Computed values

| compound | space group | method | result |
|---|---|---|---|
| copper technetium iodide Cu2TcI6 | P21/c | r2SCAN meta-GGA | cell volume 578.2 Å³; number of formula units Z 2 |
| NaW3Te3 | C2/m | r2SCAN+rVV10 | cell volume V (28 atoms) 753.5 Å³ |
| TlBaBiSnTe5 | Cmc21 | r2SCAN+rVV10 | unit cell volume 1302 Å³; number of atoms in the cell 36 |
| InSeS | P21/c | rev-vdW-DF2 | cell volume V 310.8 Å³; number of formula units Z 4 |
| magnesium scandium gallium oxide Mg3ScGaO6 | R3m | PET-OMat-S (machine-learned potential) | cell volume (hexagonal axes, 33 atoms) 391.8 Å³ |
| zinc lead oxide Zn2PbO4 | Fd-3m | SevenNet-0 (machine-learned potential) | unit cell volume 718.6 Å³; number of formula units Z 8 |
| Cs3BiAs6Se12 | P-3 | HSE06 hybrid DFT | unit cell volume 768.8 Å³; number of atoms in the cell 22 |
| Ta | Pm-3n | EAM (force field) | unit cell volume 148.4 Å³; number of atoms in the cell 8 |
| RuCu3Ni2 intermetallic | P3m1 | PET-OMat-S (machine-learned potential) | unit cell volume 71.75 Å³; number of atoms in the cell 6 |
| B2 CsF | - | r2SCAN meta-GGA | volume of the unit cell 47.98 Å³; number of formula units Z 1; volume per atom 23.99 Å³ |
| CrFeHfGe2 | Pbcm | GGA-PBE | unit-cell volume 288.0 Å³; number of formula units Z 4 |
| Bi2Ti4O11 | C2/c | r2SCANh | cell volume 829.6 Å³; number of atoms in the cell 68; volume per atom 12.20 Å³ |